First-principles data

glassy Al2HfO5, substitutional tantalum on the hafnium site / HSE06 (remark: this method missed its lab check; a learned potential made the glass; only 2 of 6 sites gave a value) / spread (1σ) across sites of the vertical defect level above Ev for charge 0 to -1 0.10 eV
glassy Hf2Si2N2O5, nitrogen antisite on the oxygen site / HSE06 (remark: this method missed its lab check in oxides; a learned potential made the glass; only 2 of 6 sites gave a value) / spread (1σ) across sites of the vertical defect level above Ev for charge -1 to 0 0.42 eV
glassy Al2O3, chlorine in an interstitial position / HSE06 (remark: this method missed its lab check; a learned potential made the glass) / spread (1σ) across sites of the vertical defect level above Ev for charge +1 to 0 0.43 eV / spread (1σ) across sites of the vertical defect level above Ev for charge 0 to -1 0.42 eV
glassy La2Si2O7, substitutional sulfur on the oxygen site / HSE06 (remark: this method missed its lab check; a learned potential made the glass; often inside a band) / spread (1σ) across sites of the vertical defect level above Ev for charge +1 to +2 0.11 eV / spread (1σ) across sites of the vertical defect level above Ev for charge 0 to +1 0.18 eV
amorphous TiO2, Ag on Ti's site / HSE06 (remark: this method missed its lab check; a learned potential made the glass) / spread (1σ) across sites of the vertical defect level above Ev for charge 0 to -1 0.27 eV / spread (1σ) across sites of the vertical defect level above Ev for charge -1 to 0 0.21 eV / spread (1σ) across sites of the vertical defect level above Ev for charge -1 to -2 0.30 eV / spread (1σ) across sites of the vertical defect level above Ev for charge -2 to -1 0.07 eV / spread (1σ) across sites of the vertical defect level above Ev for charge -2 to -3 0.13 eV / spread (1σ) across sites of the vertical defect level above Ev for charge -3 to -2 0.30 eV
glassy In2O3, substitutional palladium on the indium site / HSE06 (remark: this method missed its lab check; a learned potential made the glass) / spread (1σ) across sites of the vertical defect level above Ev for charge 0 to +1 0.23 eV / spread (1σ) across sites of the vertical defect level above Ev for charge -1 to 0 0.28 eV / spread (1σ) across sites of the vertical defect level above Ev for charge -2 to -1 0.31 eV
glassy Si2N2O, substitutional scandium on the silicon site / HSE06 (remark: this method missed its lab check in oxides; a learned potential made the glass; only 3 of 6 sites gave a value) / spread (1σ) across sites of the vertical defect level above Ev for charge 0 to -1 0.29 eV